DFT results

A defect pair of the O vacancy and a F-for-O substitution in α-quartz GeO2 (P3_121) was studied in r²SCAN (remark: F_O–v_O(+3) may not be converged), where its binding energy (positive if they attract) (F_O(+1) + v_O(+2) → F_O–v_O(+3)) equals -0.40 eV.
Within r²SCAN, a defect pair of a Ca-for-Zr substitution and an Al-for-Zr substitution in monoclinic ZrO2 is found to have a binding energy (positive if they attract) (Al_Zr(-1) + Ca_Zr(-2) → Al_Zr–Ca_Zr(-3)) of 0.00 eV.
A defect pair of F in an interstitial position and a P-for-Si substitution in zinc-blende SiGe (F-43m) (ordered alloy structure) was studied in HSE (remark: P_Si–F_i(+2) can rearrange into a lower defect; P_Si(+1) can rearrange into a lower defect; F_i(+1) can rearrange into a lower defect; F_i can rearrange into a lower defect), where its binding energy (positive if they attract) (Fermi level at the valence band's top) equals -0.28 eV.
Within HSE, a defect pair of the Ga vacancy and a Ca-for-Ga substitution in β-Ga2O3 (C2/m) (remark: Ca_Ga–v_Ga(-3) may not be converged; Ca_Ga–v_Ga can rearrange into a lower defect; the host may rearrange around v_Ga(-2); v_Ga can rearrange into a lower defect) is found to have a binding energy (positive if they attract) (Ca_Ga(-1) + v_Ga(-2) → Ca_Ga–v_Ga(-3)) of -0.19 eV.
Within HSE, a defect pair of a P-for-N substitution and an As-for-N substitution in GaN is found to have a binding energy (positive if they attract) (Fermi level at the valence band's top) of 1.44 eV, a binding energy (positive if they attract) (Fermi level at mid-gap) of -0.02 eV, a binding energy (positive if they attract) (Fermi level at the conduction band's bottom) of -0.02 eV and a binding energy (positive if they attract) (between neutral defects) of -0.02 eV.
A defect pair of a Nb-for-Hf substitution and an In-for-Hf substitution in baddeleyite-type HfO2 was studied in HSE, where its binding energy (positive if they attract) (In_Hf(0) + Nb_Hf(+1) → In_Hf–Nb_Hf(+1)) equals 0.13 eV, its binding energy (positive if they attract) (In_Hf(-1) + Nb_Hf(+1) → In_Hf–Nb_Hf(0)) equals 0.33 eV, its binding energy (positive if they attract) (In_Hf(-1) + Nb_Hf(0) → In_Hf–Nb_Hf(-1)) equals 0.08 eV and its binding energy (positive if they attract) (In_Hf(-1) + Nb_Hf(-1) → In_Hf–Nb_Hf(-2)) equals -0.22 eV.
Within HSE, a defect pair of an Y-for-Al substitution and a N-for-O substitution in alpha-Al2O3 (R-3c) is found to have a binding energy (positive if they attract) (Fermi level at mid-gap) of -0.23 eV, a binding energy (positive if they attract) (Fermi level at the conduction band's bottom) of -0.23 eV and a binding energy (positive if they attract) (between neutral defects) of 0.11 eV.
A defect pair of H in an interstitial position and the Si vacancy in hafnon (HfSiO4) was studied in HSE (remark: v_Si(-4) may not be converged; v_Si can rearrange into a lower defect), where its binding energy (positive if they attract) (Fermi level at mid-gap) equals 3.83 eV and its binding energy (positive if they attract) (Fermi level at the conduction band's bottom) equals -1.17 eV.
Within HSE, Sc on Si's site next to Si on C's site in 4H-SiC (P63mc) (remark: Sc_Si–Si_C(+4) may not be converged) is found to have a binding energy (positive if they attract) (Sc_Si(0) + Si_C(+1) + 3 h⁺ → Sc_Si–Si_C(+4)) of 3.30 eV.
Within r²SCAN, a defect pair of a K-for-Sn substitution and an In-for-Sn substitution in α-SnO is found to have a binding energy (positive if they attract) (In_Sn(-1) + K_Sn(-1) → In_Sn–K_Sn(-2)) of -0.13 eV.
A defect pair of a Li-for-Zn substitution and an Al-for-Ga substitution in InGaZnO4 (P2/m) (ordered alloy structure) was studied in PBE0, where its binding energy (positive if they attract) (Al_Ga(0) + Li_Zn(+1) → Al_Ga–Li_Zn(+1)) equals -0.04 eV, its binding energy (positive if they attract) (Al_Ga(0) + Li_Zn(0) → Al_Ga–Li_Zn(0)) equals -0.09 eV and its binding energy (positive if they attract) (Al_Ga(0) + Li_Zn(-1) → Al_Ga–Li_Zn(-1)) equals 0.03 eV.
Within r²SCAN, a defect pair of the W vacancy and a P-for-Se substitution in 2H-WSe2 (remark: P_Se–v_W(-3) may not be converged; P_Se–v_W can rearrange into a lower defect) is found to have a binding energy (positive if they attract) (P_Se(-1) + v_W(-2) → P_Se–v_W(-3)) of -0.55 eV.
Within PBE0, a defect pair of a Sr-for-Hf substitution and a Ga-for-Hf substitution in HfZrO4 (Pc) (ordered alloy structure) (remark: the host may rearrange around Ga_Hf–Sr_Hf(-1)) is found to have a binding energy (positive if they attract) (Ga_Hf(-1) + Sr_Hf(0) → Ga_Hf–Sr_Hf(-1)) of 1.32 eV.
Within HSE, a defect pair of S on a lattice site and In on a lattice site in Ge (remark: a level of In_Ge–S_Ge(-1) may be missing) is found to have a binding energy (positive if they attract) (Fermi level at the conduction band's bottom) of 0.78 eV.
Within HSE, Si on Ga's site next to Si on Ga's site in zinc-blende GaAs (F-43m) is found to have a binding energy (positive if they attract) (Fermi level at the valence band's top) of -0.31 eV, a binding energy (positive if they attract) (Fermi level at mid-gap) of -0.31 eV, a binding energy (positive if they attract) (Fermi level at the conduction band's bottom) of -0.31 eV and a binding energy (positive if they attract) (between neutral defects) of -0.31 eV.
A defect pair of a Sb-for-Sn substitution and a N-for-O substitution in cassiterite (SnO2) was studied in HSE, where its binding energy (positive if they attract) (N_O(0) + Sb_Sn(+1) → N_O–Sb_Sn(+1)) equals 0.09 eV and its binding energy (positive if they attract) (N_O(-1) + Sb_Sn(+1) → N_O–Sb_Sn(0)) equals 0.82 eV.